[r²SCAN] FeSeS (space group Pmn21): highest polar longitudinal frequency = 434 cm-1
[r2SCAN+rVV10] a-BiAlTiGeOx (Bi:Al:Ti:Ge = 61:15:13:11) (remark: a learned potential made the glass): density = 7.158 g/cm³, Young's modulus = 62.891 GPa, mean coordination of the cations = 5.126, mean bond length = 2.149 Å, formation energy = -1.951 eV/atom
[HSE06] CaAgInF6 (calcium silver indium fluoride) (space group P42nm): electronic permittivity = 2.18, refractive index = 1.48, birefringence = 0.028, reflectance below the gap = 0.037, electronic polarisability = 9.58 Å³ per formula unit
[r²SCAN] B2 ScMg (space group Pm-3m): strongest Raman line efficiency = 0 ×10⁻⁹ per cm per sr, total Raman efficiency = 0 ×10⁻⁹ per cm per sr
[r2SCAN + SOC] AuGeAs (space group C2) (remark: The undoped crystal's own electrons and holes change the coefficient by 10 μV/K or more up to 10¹⁹ per cm³ at 600 K and up to 10²⁰ at 900 K, and the second set's often at heavier doping and lower temperature too. Those values hang on the gap, and on giving electrons and holes the same relaxation time. r2SCAN usually makes a gap too narrow. HSE06 gives these bands a gap of 0.46 eV): undoped Seebeck coefficient (300 K) = -97 μV/K, undoped Seebeck coefficient (600 K) = -15 μV/K, undoped Seebeck coefficient (900 K) = 11 μV/K
[r2SCAN+U] Cs2NaVF6 (cesium sodium vanadium fluoride) (space group C2/m): elastic constant (C46) = -1.8 GPa
[r2SCAN+rVV10] CuInTe2 (space group I-42d): mean linear thermal expansion at 300 K = 8.8 ppm/K, mean linear thermal expansion from 300 to 1000 K = 9.1 ppm/K, fully quasi harmonic thermal expansion at 300 K = 9.3 ppm/K, mean Gruneisen parameter at 300 K = 1.01, thermal pressure at 300 K = 1.4 MPa/K, zero point swelling = 0.35 % of volume [lab value: linear thermal expansion coefficient 7.1 10⁻⁶/K (chalcopyrite, 300 K)]
[r2SCAN+rVV10] FrNa2TaSe4 (francium sodium tantalum selenide) (space group I-42m): distance to the next valence band = 0.00 eV
[r²SCAN] Na3PtGa3O8 (sodium platinum gallium oxide) (space group R-3m): distance to the next valence band = 0.00 eV
[r²SCAN] Pd6PtAu intermetallic (space group C2/m): site moments (Pt) = 0.55 μB, site moments (Au) = 0.06 μB
[r²SCAN] MoO2Cl2·H2O (space group Pmn21) (remark: signs depend on the cell's orientation): second-harmonic coefficient (d31) = -2.06 pm/V, second-harmonic coefficient (d33) = -1.57 pm/V, second-harmonic coefficient (d32) = -1.49 pm/V
[HSE06] orthorhombic perovskite KNbO3, [001], [100] shear strain component = +3% (remark: doubtful): hole mass (harmonic mean over directions) = 1.521 m_e